First-principles data

With r2SCAN, we obtain for MnPdVSe4 (Cm) a magnetic moment of 0.00 μB per formula unit.
Calculations on CdSn4Te5 (P3m1) with r²SCAN+rVV10 yield a net magnetic moment of 0.00 μB per formula unit.
With vdW-DF, we obtain for Mn3IrRhSe8 (Cm) (remark: not the ground state) a net moment per formula unit of 10.93 μB.
With PBE, we obtain for CeGdAl2O6 (Pmc21) a total spin moment of 6.0 μB/formula unit.
With r²SCAN+U+rVV10, we obtain for (NH4)2Co(SO4)2·6H2O Tutton salt a total magnetic moment of 3.00 μB per formula unit.
With PBE+U, we obtain for K2Bi2Ni2O7 (P-3m1) a total magnetic moment of 0.00 μB/formula unit.
Calculations on Re2CoGa (F-43m) with WC (remark: another spin order may be lower) yield a total magnetic moment of 1.65 μB per formula unit.
Calculations on GdBiO3 (P63cm) with r2SCAN (remark: the magnetic order is undecided) yield a net magnetic moment of 2.33 μB per formula unit.